Simulation summary

Formula, Space group, System, Theory, Remark, Result, expt.
LiMn(SO4)(OH), P21/c, -, r2SCAN+U, -, number of electrons in occupied 3d states per Mn atom 5.2; band center ε_3d − E_VBM of occupied Mn states -2.28 eV; number of electrons in occupied 1s states per H atom 0.3; band center ε_1s − E_VBM of occupied H states -6.85 eV; number of electrons in occupied 3p states per S atom 1.2; band center ε_3p − E_VBM of occupied S states -7.93 eV, -
Bi2 Ho6 Mn1, P-62m, -, r2SCAN+rVV10, -, worst-axis resistivity scaling figure of merit ρ0 × λ 93.7 ×10⁻¹⁶ Ω m²; degree of spin polarization of the current 52 %, -
barium bromate (Ba(BrO3)2), C2/c, hole carriers, r2SCAN+SOC, "The holes are so heavy that they may hop rather than move in bands, which the calculation assumes", (PF/τ)_max (300 K) 13 ×10¹⁰ W/(m K² s); (PF/τ)_max (600 K) 13 ×10¹⁰ W/(m K² s); (PF/τ)_max (900 K) 12 ×10¹⁰ W/(m K² s), -
rubidium (Rb), I4/mmm, -, vdW-DF, -, bulk modulus K 7 GPa, "Rb (bcc, Im-3m): bulk modulus = 2.5 GPa"